DFT results

Task: estimate the DFT (PBEsol) result for cubic RuPdSi₂ (Fm-3m).
Answer: volume of the conventional unit cell (Z = 4) 209.9 Å³

Q: What does EAM (force field) give for orthorhombic TaTi₂Al₆ (C222)?
A: The unit cell volume is 319.3 Å³ and the number of formula units Z is 2.

Task: estimate the r2SCAN+rVV10 result for monoclinic ZrV₂S₂Se₄ (C2).
Answer: cell volume V 381.1 Å³ and number of formula units Z 2

Task: estimate the r2SCAN+rVV10 result for rhombohedral As₄Te₃ (R-3m).
Answer: volume of the unit cell (hexagonal axes, Z = 3) 537.4 Å³ and volume per atom 25.59 Å³

Q: What does DFT (PBE) give for trigonal CdZrSb₂ (P3m1)?
A: The volume of the unit cell (Z = 1) is 121.7 Å³.

Q: What does r2SCAN+rVV10 give for tetragonal CuHg₂InSe₄ (I-42m)?
A: The conventional cell volume (Z = 2) is 424.2 Å³.

Task: estimate the MACE-MPA-0 (machine-learned potential) result for monoclinic Fe₅Rh (C2/m).
Answer: unit cell volume 150.0 Å³, number of formula units Z 2 and volume per atom 12.50 Å³

Task: estimate the r2SCAN meta-GGA result for rhombohedral CaNd₂Pd₂ (R-3).
Answer: cell volume (hexagonal axes, Z = 9) 1181 Å³

Task: estimate the r2SCAN+rVV10 result for rhombohedral Na₂TlNpCl₆ (R3).
Answer: unit cell volume (hexagonal axes, 30 atoms) 849.9 Å³ and volume per atom 28.33 Å³

Q: What does PET-OMAD-S (machine-learned potential) give for orthorhombic Mg₃PAs (Cmme)?
A: The unit cell volume is 446.2 Å³ and the number of formula units Z is 4.

Task: estimate the r2SCAN meta-GGA result for A15 W.
Answer: volume of the conventional unit cell 129.1 Å³ and number of atoms in the cell 8

Q: What does r2SCAN+U+rVV10 give for triclinic AgWCl₆ (P-1)?
A: The volume of the conventional unit cell is 189.0 Å³ and the number of atoms in the cell is 8.